Simulation summary

| Compound | Space group | Method | K0 [GPa] |
|---|---|---|---|
| monoclinic FeNbTe3 | P21/m | r²SCAN | 20 |
| cubic IrSi | P213 | r²SCAN | 271 |
| PdAg2S | Cmcm | r²SCAN | 84 |
| trigonal CoPd2F9 | P-3 | r²SCAN | 43 |
| NbPt3 | Pm-3m | PET-OMat-S (machine-learned potential) | 247 |
| HfNb2C2 | Immm | r²SCAN | 214 |
| monoclinic Na2Se2O5 | P21/m | r²SCAN | 27 |
| trigonal LaTiNbO6 | P-31c | r²SCAN | 148 |
| tetragonal La2Ag2NiO4 | P4/mmm | r²SCAN | 78 |
| trigonal Pr2CuGa3 | P3m1 | r²SCAN | 68 |
| orthorhombic Sr2Cu | Pnma | MACE-MPA-0 (machine-learned potential) | 16 |
| rhombohedral SrPd2In | R-3m | r²SCAN | 54 |
| triclinic GaPO3S | P1 | r²SCAN | 29 |
| monoclinic Ni2FeTe3 | P21/m | r²SCAN+rVV10 | 38 |
| EuPdPb2 | Cmcm | r²SCAN | 57 |
| tetragonal Ca3Cu2Ga | P4/mmm | r²SCAN | 42 |